Simulation summary

r²SCAN+rVV10 predicts that Cs2 F1 Hg1 in C2/m has a calculated energy band gap of 0.0 eV.
r²SCAN+rVV10 gives Ba1 Mg1 Mn1 Te3 in Cmcm a magnitude of CQ(Mg) of 0.735 MHz, a highest Mg NQR frequency of 0.220 MHz, a Vzz(Mn) of -1.46 ×10²¹ V/m², a η of the EFG at Mn of 0.93, a magnitude of CQ(Mn) of 11.6 MHz and a highest Mn NQR frequency of 3.12 MHz.
r²SCAN gives Cu1 H4 K3 in Pmmn a V/N of 17 Å³/atom.
r²SCAN+rVV10 shifted to the HSE06 gap predicts that Ag1 Cl4 Ru1 in P-1 has a calculated excess of the optical onset over the energy gap of 0.13 eV, an energy at which direct absorption first reaches 10 per micrometre of 1.64 eV, an α_dir(589 nm) of 2.2 per μm and an ideal solar cell efficiency η (thickness L = 0.5 μm, direct absorption) of 26.6 %.
r²SCAN+D3(BJ) predicts that C4H4I2HgN2 in C2/c (on the lattice of C4H4Br2HgN2) has a nearest-neighbor distance averaged over all atoms of 1.503 Å and a mean distance d_avg of the 10 nearest atoms from the I site of 3.089 Å.
HSE predicts that Br6 Na1 Rb1 Zr1 in P-31c has a calculated minimum direct energy gap of 4.17 eV and a calculated band gap including spin-orbit coupling of 4.06 eV.
r²SCAN gives MgSi2B12 in Pnma a bandgap pressure coefficient αP of -8.9 meV/GPa, a calculated band gap volume deformation potential of 1.53 eV, a calculated direct-gap volume deformation potential aV of 1.38 eV and a bulk modulus (K) of 172 GPa.
r²SCAN with HSE06 band edges predicts that a vacant nitrogen site (VN) in Mg2 N3 Nb1 in C2/c (site 8f at 0.16 0.43 0.07) (remark: further charges may be stable) has an ε(+2/+3) − Ev of 0.35 eV, an Ec − ε(+2/+3) of 1.96 eV, an ε(+1/+2) − Ev of 0.93 eV and an Ec − ε(+1/+2) of 1.38 eV.
r²SCAN with HSE06 band edges gives N on O's site in Ba2SrSeO6 in Fm-3m (in the growth that favours it most) a formation energy E_f of the defect with charge +1 for a Fermi level at the top of the valence band of 3.12 eV, a formation energy E_f of the defect with charge 0 for a Fermi level at the top of the valence band of 4.46 eV and a formation energy E_f of the defect with charge -1 for a Fermi level at the top of the valence band of 6.75 eV.
r²SCAN+rVV10 gives a (100)-oriented Fr2 I4 Sn1 surface in I4/mmm (9.2 Å film) a surface electron affinity of 3.4 eV.
GGA-PBEsol gives Ba1 Cd2 O3 in P-3m1 a minimum optical phonon frequency ω_min at the Γ point (imaginary modes negative) of 65.25 cm^-1 and a κL,c(300 K) of 2.675 W/m·K.
HSE predicts that a (010)-oriented Be1 S2 Zn1 surface in Pmc21 (6.3 Å film) has a surface energy per unit area of 0.5 J m-2.
r²SCAN predicts that Np1 Ti1 U1 in P-6m2 has a magnetization M of 0.0 μB per atom.
DFT-LDA predicts that Mg1 Zn1 Zr1 in P4/nmm (+1.2% biaxial strain in the (001) plane) has a V/N of 19 Å³/atom.
r²SCAN+U gives Br6 K1 Na2 Pu1 in R3 a calculated energy band gap of 2.0 eV.
r²SCAN with hybrid band edges gives the GaN–amorphous La0.6Nb0.4O1.9 interface (remark: a learned potential made the glass; this method failed a lab check: barrier for electrons) a conduction band step from GaN to La0.6Nb0.4O1.9 of 1.429 eV.
r²SCAN+rVV10 gives C2H3AgN4 in C2/c an E_hull of 287 meV per atom, an atomization energy per atom of 4.37 eV per atom and a density of 3.17 g/cm3.
r²SCAN+rVV10 with HSE06 band edges predicts that an IrO2(110) [P42/mnm] contact to CaS(100) [Fm-3m] (remark: this method failed a lab check: a barrier's change between two metals on one substrate) has a Schottky barrier height for electrons of 1.97 eV and a Schottky barrier height for holes of 1.42 eV.
r²SCAN+rVV10 gives Cl4 I2 K2 Ti1 in I4/mmm an E_hull of 23 meV per atom, an atomization energy per atom of 3.48 eV per atom, a density of 3.17 g/cm3 and a formation enthalpy with spin-orbit coupling of -1.814 eV per atom.
r²SCAN predicts that Al2 K1 O6 Sb1 in C2/m has a V/N of 13 Å³/atom.
PET-OMAD-S (machine-learned potential) gives Al1 W1 in P-6m2 a V/N of 15 Å³/atom.
MS-B86bl predicts that GaSiSn2Bi2 in Pm (remark: doubtful: it includes the strain energy of another functional's geometry) has an alloy formation enthalpy from the I4mm parent compounds GaSnBi and SiSnBi of 10.09 meV per atom.
r²SCAN+rVV10 shifted to the HSE06 gap gives PdSeICl in P-1 a calculated excess of the optical onset over the energy gap of 0.47 eV, an energy at which direct absorption first reaches 10 per micrometre of 2.02 eV, an α_dir(589 nm) of 18 per μm and an ideal solar cell efficiency η (thickness L = 0.5 μm, direct absorption) of 20.3 %.
r²SCAN gives LaFeRhP2 in I-4m2 a ρλ along the worst axis of 25.0 ×10⁻¹⁶ Ω m².